Simulation summary

According to WC, K2Zn2AsSb (P-6m2) has a unit cell volume of 170.4 Å³ and a number of formula units Z of 1.